Calculated properties

Crystal  Symmetry  Case  Theory  Remark  Result
Tl3Al2(PO4)3  Pnma  -  r²SCAN  -  P 3p electron count per atom (filled states) 1.1; occupied P 3p band centre relative to the VBM -5.35 eV; O 2p electron count per atom (filled states) 5.1; occupied O 2p band centre relative to the VBM -2.98 eV
monoclinic La2Ru2CP2  C2/m  -  r²SCAN  -  unscreened Drude plasma energy 3.19 eV; minimum unscreened ħω_p over polarizations 2.42 eV; lowest plasmon energy 15.92 eV; total solar absorptance of an opaque surface 50 %; daylight transmittance of a 10 nm film 28 %; hyperbolic spectral bandwidth Δ(ħω) 0.00 eV
monoclinic Zr2PdGe2  C2/m  neutral zirconium vacancy defect (15-fold site), 30-atom host supercell, chemical potentials taken from the elemental phases  r²SCAN  -  defect formation energy 3.50 eV
tetragonal Au2InGaS4  I-42m  -  LMBJ  -  average electron effective mass 0.12 m0
orthorhombic CdHg3ZnSe5  Imm2  8 GPa  GGA-PBEsol  -  lowest q = 0 optical phonon frequency ν_opt (minus sign if imaginary) -27.23 1/cm
orthorhombic LaGeBi  Cmcm  -  r2SCAN+rVV10  metallic, and in good metals electrons carry most of the heat  ratio of bulk modulus to shear modulus 1.57; longitudinal wave velocity 3.80 km s⁻¹; S-wave velocity VS 2.23 km s⁻¹; vm 2.47 km s⁻¹; TD 241 K; glass limit of κ_lat 0.49 W/(m K)
orthorhombic Ba2OsO5  Pnma  -  r²SCAN  -  formation enthalpy -2.26 eV per atom
tetragonal Sc12PdIn3  P4/mmm  -  r²SCAN  -  number of interstitial electrons per formula unit 0.61
triclinic C18H12Lu2O14  P-1  substitutional nitrogen impurity at the oxygen site, Wyckoff position 2i (0.03, 0.54, 0.62)  r2SCAN+rVV10 with HSE06 band edges  -  (0/1-) charge transition level above the VBM 2.75 eV; (0/1-) charge transition level below the CBM 1.58 eV
tetragonal Ni7GaSi2  I4/mmm  -  r²SCAN  -  hyperbolic spectral bandwidth Δ(ħω) 0.00 eV; average interband contribution to Im(ε) in the 800–2500 nm range 55
hexagonal Hf4GaC2Te  P-6m2  -  r²SCAN  -  DOS at EF 0.19 per eV per atom
tetragonal CaY3Zn2  P4/mmm  -  r²SCAN  -  L* value 79; a* value -2; color parameter b* 9; chroma (C*ab) 10